Simulation summary

When Ni1 S1 in Fm-3m is calculated with BLYP, the unit cell volume (8 atoms) is 114.0 Å³ and the volume per atom is 14.25 Å³.
We ran SevenNet-0 (machine-learned potential) on Cd1 O1 in P4₂/mmc and found that its unit cell volume (Z = 2) is 66.38 Å³.
When MgCd2MnTe4 in I-4 is calculated with DFT (r2SCAN), the unit cell volume (Z = 2) is 543.5 Å³.
When Ac1 Au2 Si2 Y1 in P-3m1 is calculated with DFT (r2SCAN), the unit cell volume is 136.8 Å³ and the number of formula units Z is 1.
When Cr5 O12 in Ia-3d is calculated with r2SCAN+U, the unit cell volume is 1776 Å³ and the number of atoms in the cell is 136.
We ran DFT (r2SCAN) on Ba2 In1 Zn3 in Fmmm and found that its unit cell volume is 1460 Å³ and its number of formula units Z is 8.
When Ba4TeSe3 in Pm-3m is calculated with DFT-LDA, the unit cell volume is 289.2 Å³ and the number of formula units Z is 1.
When Ba1 Ga2 Mg1 Zn1 in F222 is calculated with WC, the unit cell volume (Z = 4) is 461.1 Å³.
When Li1 Na2 O8 Rb1 Sc4 in R3m is calculated with hybrid DFT (HSE06), the unit cell volume (hexagonal axes) is 587.5 Å³, the number of atoms in the cell is 48 and the volume per atom is 12.24 Å³.
We ran DFT (PBE) on Cu1 In1 O2 in I-42d and found that its unit cell volume is 229.4 Å³ and its number of formula units Z is 4.
When Co4 P4 Ta5 in I4/m is calculated with DFT (r2SCAN), the unit cell volume is 339.6 Å³, the number of formula units Z is 2 and the volume per atom is 13.06 Å³.
We ran r2SCAN+rVV10 on NaPb2BiTeSe3 in Pmmm and found that its unit cell volume is 228.6 Å³ and its number of atoms in the cell is 8.
We ran r2SCAN+D4 on Cl2 Y1 in R3m and found that its unit cell volume (hexagonal axes) is 233.0 Å³ and its number of formula units Z is 3.
We ran DFT (r2SCAN) on Mg3 O5 Ti1 in P-1 and found that its unit cell volume (Z = 4) is 370.1 Å³.
When Sr4Rh2Zn3 in C2/m is calculated with DFT (r2SCAN), the unit cell volume is 483.8 Å³ and the number of atoms in the cell is 18.
When Mn5 Mo1 Ta6 in Cmmm is calculated with DFT (r2SCAN), the unit cell volume (Z = 2) is 349.4 Å³.
When In1 S3 Si1 in P-31m is calculated with PET-OMat-S+D3(BJ) (machine-learned potential), the unit cell volume (10 atoms) is 216.2 Å³.
When Ba2Ag4CuGe3 in P-4m2 is calculated with DFT (PBEsol), the unit cell volume is 219.3 Å³ and the number of formula units Z is 1.
When Rh3Pt8Ge in P-3m1 is calculated with DFT (r2SCAN), the unit cell volume (12 atoms) is 178.4 Å³ and the volume per atom is 14.87 Å³.
When Sr2Mg3Pt2 in C2/m is calculated with DFT (r2SCAN), the unit cell volume (Z = 2) is 343.1 Å³ and the volume per atom is 24.51 Å³.
When Ag1 Mn1 in Pm-3m is calculated with SevenNet-0 (machine-learned potential) (remark: not the ground state), the unit cell volume (Z = 1) is 33.81 Å³.
We ran DFT (r2SCAN) on cubic TiAl₃ and found that its unit cell volume is 62.12 Å³, its number of atoms in the cell is 4 and its volume per atom is 15.53 Å³.
When Bi12 O20 Ti1 in I23 is calculated with r2SCANh, the unit cell volume (Z = 2) is 1060 Å³ and the volume per atom is 16.06 Å³.
When Ba2 O4 Sc1 in I4/mmm is calculated with DFT (r2SCAN), the unit cell volume (14 atoms) is 231.2 Å³ and the volume per atom is 16.51 Å³.
When ScIn2GaN4 in R3m is calculated with mBEEF, the unit cell volume (hexagonal axes) is 277.1 Å³ and the number of atoms in the cell is 24.
When MgCdZn4Se2Te4 in C222 is calculated with DFT-LDA, the unit cell volume (24 atoms) is 652.5 Å³.
We ran PET-OMAD-S (machine-learned potential) on Be1 Cu2 Ge1 Se4 in I-42m and found that its unit cell volume is 319.0 Å³ and its number of atoms in the cell is 16.
We ran DFT (PBEsol) on Al1 As2 Ga1 In2 Sb2 in Pm and found that its unit cell volume is 226.8 Å³ and its number of formula units Z is 1.
When Cu1 Ge1 Ti1 in P-62m is calculated with r2SCAN-L, the unit cell volume (9 atoms) is 130.9 Å³.
We ran MACE-MPA-0 (machine-learned potential) on Ge1 Ni2 Zn1 Zr2 in Amm2 and found that its unit cell volume is 367.4 Å³ and its number of atoms in the cell is 24.
When Cs1 F4 Tl1 Zn1 in I4mm is calculated with r2SCAN+SOC, the unit cell volume (14 atoms) is 255.3 Å³.
When Cu2 Hf1 Mg1 Te4 in I-42m is calculated with hybrid DFT (HSE06), the unit cell volume is 482.5 Å³ and the number of atoms in the cell is 16.